Calculated properties

Er2CoGa8 [P4/mmm] / DFT-r2SCAN / convex hull distance ΔE_hull 6 meV per atom / N(EF) 0.32 per eV per atom / bare linear specific-heat coefficient γb 8.4 mJ/(mol K²) / theoretical density 8.29 g cm⁻³
orthorhombic LiLa₄CuO₈ [Cmmm, orthorhombic] / DFT-r2SCAN / lattice vibrational entropy at 50 K 27 J/(mol K) / lattice vibrational entropy at 100 K 97 J/(mol K) / lattice vibrational entropy at 200 K 232 J/(mol K) / lattice vibrational entropy at 298 K 339 J/(mol K) / lattice vibrational entropy at 600 K 559 J/(mol K) / lattice vibrational entropy at 1000 K 731 J/(mol K)
Ca2Rh3Zn [R-3m], -1% uniaxial strain along [0001] / PBEsol+DMFT / γ 8.628 mJ/(mol K²)
orthorhombic ZnScRhO₄ [Imma, orthorhombic] / DFT-r2SCAN / lattice vibrational entropy at 50 K 5.6 J/(mol K) / lattice vibrational entropy at 100 K 26.6 J/(mol K) / lattice vibrational entropy at 200 K 77.0 J/(mol K) / lattice vibrational entropy at 298 K 123.9 J/(mol K) / lattice vibrational entropy at 600 K 228.2 J/(mol K) / lattice vibrational entropy at 1000 K 313.6 J/(mol K)
tetragonal dysprosium diselenide (DySe₂) [P4/nmm, tetragonal] / DFT-r2SCAN / convex hull distance ΔE_hull 34 meV per atom / N(EF) 0.13 per eV per atom / bare linear specific-heat coefficient γb 0.93 mJ/(mol K²) / theoretical density 7.80 g cm⁻³
orthorhombic Sc₅Pt₄Ge₆ [Immm, orthorhombic] / DFT-r2SCAN / convex hull distance ΔE_hull 36 meV per atom / atomisation energy per atom 5.41 eV/atom / N(EF) 0.27 per eV per atom / bare linear specific-heat coefficient γb 9.4 mJ/(mol K²) / theoretical density 9.11 g cm⁻³ / SOC-corrected formation energy -0.990 eV/atom
amorphous Al35Ti7Te58 oxide / r2SCAN+rVV10 (remark: a learned potential made the glass) / vibrational entropy S_vib at 300 K 2.45 k_B per atom / E_ZPE 71.9 meV per atom
cubic MgZrIrGa [F-43m, cubic] / DFT-PBEsol / lowest zone-center optical phonon frequency (negative if imaginary) 137.1 cm^-1 / orientation-averaged linear thermal expansion coefficient αL(300 K) 10.37 ppm/°C / Grüneisen γ(300 K) 1.980 / isobaric heat capacity at 300 K 94.20 J/(mol K) / entropy at 298.15 K 127.92 J/(mol K) / linear birefringence (e-ray index minus o-ray index) 0.000
cubic NbRuRhGa [F-43m, cubic] / PBEsol+DMFT / γ 12.516 mJ/(mol K²)
tetragonal Ta₂WCu [P4/mmm, tetragonal] / DFT-r2SCAN / convex hull distance ΔE_hull 94 meV per atom / atomisation energy per atom 6.91 eV/atom / N(EF) 0.93 per eV per atom / bare linear specific-heat coefficient γb 8.80 mJ/(mol K²) / theoretical density 15.87 g cm⁻³ / SOC-corrected formation energy 0.037 eV/atom
hexagonal Hf₉Mo₄B [P6₃/mmc, hexagonal] / DFT-r2SCAN / convex hull distance ΔE_hull 0.0 meV per atom / atomisation energy per atom 6.33 eV/atom / N(EF) 0.57 per eV per atom / bare linear specific-heat coefficient γb 18.9 mJ/(mol K²) / theoretical density 12.41 g cm⁻³ / SOC-corrected formation energy -0.196 eV/atom
monoclinic BaPt₂Bi₂ [P2₁/m, monoclinic] / r2SCAN+rVV10 / convex hull distance ΔE_hull 0.0 meV per atom / atomisation energy per atom 4.60 eV/atom / N(EF) 0.50 per eV per atom / bare linear specific-heat coefficient γb 5.95 mJ/(mol K²) / theoretical density 12.09 g cm⁻³ / SOC-corrected formation energy -0.607 eV/atom